Simulation summary

At the r²SCAN level, Pd3PtAu2 [P4/mmm] shows a reflectance (450 nm) of 58 %, a reflectance (550 nm) of 64 %, a reflectance (633 nm) of 68 % and a reflectance (650 nm) of 69 %. At the r²SCAN level, LiPuRuRh [F-43m] shows a reflectance (450 nm) of 58 %, a reflectance (550 nm) of 59 %, a reflectance (633 nm) of 56 % and a reflectance (650 nm) of 55 %.